Simulation summary

At the PBEsol+DMFT level, ScRhPt2 intermetallic (No. 12) shows an electronic heat capacity coefficient of 7.964 mJ/(mol K²).
According to PBEsol+DMFT, B19 PtNb has an electronic heat capacity coefficient of 4.246 mJ/(mol K²).
At the PBEsol+DMFT level, TaFe2B4 (tantalum iron boride) (No. 71) shows an electronic heat capacity coefficient of 29.547 mJ/(mol K²).
At the PBEsol+DMFT level, V5Ge (vanadium germanide) (No. 189) shows an electronic heat capacity coefficient of 19.374 mJ/(mol K²).
At the PBEsol+DMFT level, Ni2PtAl3 intermetallic (No. 156) ((10-10) in-plane biaxial strain of -0.5%) shows an electronic heat capacity coefficient of 8.220 mJ/(mol K²).
At the PBEsol+DMFT level, NbHfSe2Te2 (No. 8) shows an electronic heat capacity coefficient of 8.226 mJ/(mol K²).
At the PBEsol+DMFT level, Nb3Co4Ag intermetallic (No. 156) shows an electronic heat capacity coefficient of 74.440 mJ/(mol K²).
At the PBEsol+DMFT level, Ru2Mn2Ti2ZrHf (No. 115) shows an electronic heat capacity coefficient of 26.312 mJ/(mol K²).
At the PBEsol+DMFT level, ZrNbRe2 intermetallic (No. 123) shows an electronic heat capacity coefficient of 5.500 mJ/(mol K²).
At the PBEsol+DMFT level, Al2Ir2FeMnNb2 (No. 115) (+1.5% biaxial strain parallel to (001), zero out-of-plane strain) shows an electronic heat capacity coefficient of 39.456 mJ/(mol K²).
At the PBEsol+DMFT level, CrRuFe2 intermetallic (No. 123) (ε_[110] = +1.6%, uniaxial) shows an electronic heat capacity coefficient of 20.756 mJ/(mol K²).
According to PBEsol+DMFT, TiIrCoCu intermetallic (No. 216) (at the lattice parameters of TiIrCoAl) has an electronic heat capacity coefficient of 14.040 mJ/(mol K²).
According to PBEsol+DMFT, La2FeGaC (lanthanum iron gallium carbide) (No. 123) has an electronic heat capacity coefficient of 17.170 mJ/(mol K²).
According to PBEsol+DMFT, Ni4LiCu intermetallic (No. 10) has an electronic heat capacity coefficient of 69.42 mJ/(mol K²).
At the PBEsol+DMFT level, the (11-20) surface plane of Fe2Si (iron silicide) (No. 164) (3.9 Å thick) shows an electronic heat capacity coefficient of 86.25 mJ/(mol K²).
According to PBEsol+DMFT, Fe3Cu4 intermetallic (No. 146) has an electronic heat capacity coefficient of 135.17 mJ/(mol K²).
At the PBEsol+DMFT level, the (1 0 0) TiWSiGe3 surface (No. 5) (4.2 Å thick) shows an electronic heat capacity coefficient of 8.298 mJ/(mol K²).
According to PBEsol+DMFT, TiMo8 intermetallic (No. 12) has an electronic heat capacity coefficient of 13.752 mJ/(mol K²).
At the PBEsol+DMFT level, Al4PtNiCo4Ir2Ti4 (No. 121) shows an electronic heat capacity coefficient of 67.12 mJ/(mol K²).
At the PBEsol+DMFT level, TiAuGa2 intermetallic (No. 123) shows an electronic heat capacity coefficient of 5.116 mJ/(mol K²).
At the PBEsol+DMFT level, Nb6VAl intermetallic (No. 200) shows an electronic heat capacity coefficient of 22.528 mJ/(mol K²).
According to PBEsol+DMFT, Cu3Mg2S4Te (No. 160) has an electronic heat capacity coefficient of 13.82 mJ/(mol K²).
At the PBEsol+DMFT level, LaHfPd2Ga2 (P-3m1) shows an electronic heat capacity coefficient of 13.980 mJ/(mol K²).
At the PBEsol+DMFT level, NiCr2CN (No. 36) shows an electronic heat capacity coefficient of 10.395 mJ/(mol K²).
According to PBEsol+DMFT, BaMgRh2N2 (barium magnesium rhodium nitride) (No. 123) has an electronic heat capacity coefficient of 6.396 mJ/(mol K²).
At the PBEsol+DMFT level, TiSi2S6 (No. 162) shows an electronic heat capacity coefficient of 0.603 mJ/(mol K²).
At the PBEsol+DMFT level, L12 TiIr3 (Pm-3m) (at 20 GPa) shows an electronic heat capacity coefficient of 6.352 mJ/(mol K²).
At the PBEsol+DMFT level, Ni2Ag2SnSb (nickel silver tin antimonide) (No. 99) (at the lattice parameters of Ag2Au2SnSb) shows an electronic heat capacity coefficient of 14.682 mJ/(mol K²).
At the PBEsol+DMFT level, Nb4ZnAlN2 (niobium zinc aluminum nitride) (No. 187) shows an electronic heat capacity coefficient of 16.680 mJ/(mol K²).
At the PBEsol+DMFT level, NbPdAu7 intermetallic (No. 44) shows an electronic heat capacity coefficient of 22.788 mJ/(mol K²).
According to PBEsol+DMFT, Fe3GaSi2 (iron gallium silicide) (No. 191) ((0001) in-plane biaxial strain of +0.8%) has an electronic heat capacity coefficient of 100.08 mJ/(mol K²).
At the PBEsol+DMFT level, W2TaNbC4 (tungsten tantalum niobium carbide) (No. 47) shows an electronic heat capacity coefficient of 7.824 mJ/(mol K²).